Simulation summary

We ran r²SCAN+rVV10 on amorphous Bi46Al40Te14 oxide (remark: a learned potential made the glass) and found that its vibrational contribution to the entropy at 300 K is 2.71 k_B per atom and its ZPVE is 67.1 meV/atom.